Calculated properties

formula & symmetry & theory & calculated E$_{g}$ (incl. any SOC shift) − STH level depth [eV] \\
\hline
BaS2 & C2/c & derived from HSE06, and from the study of self-trapping (r2SCAN+rVV10, with the carrier's self-interaction removed), with any spin-orbit correction & 2.10 \\